Computed values

With r²SCAN, we obtain for As1 Si2 Ti5 in #140 a volume of 15.4 Å³ per atom.

Calculations on Al2 Ga3 P4 Sb1 in #160 (-0.75% biaxial strain in the (11-20) plane) with r²SCAN yield a volume of 21.7 Å³ per atom.

With r²SCAN, we obtain for O8 Sn3 Zr1 in #121 a volume of 11.4 Å³ per atom.

Calculations on La2Fe4AsPN2 in Amm2 with r²SCAN yield a volume of 15.2 Å³ per atom.

With r²SCAN+D3(BJ), we obtain for 4H-SnS2 in #186 a volume of 23.0 Å³ per atom.

With r²SCAN, we obtain for ZrTiAs2 in P-3m1 a volume of 19.0 Å³ per atom.

Calculations on Pr3Mo2N6 in I4/mmm with r²SCAN yield a volume of 14.3 Å³ per atom.

Calculations on Au1 Ga1 La1 Ni3 in #10 with r²SCAN yield a volume of 16.0 Å³ per atom.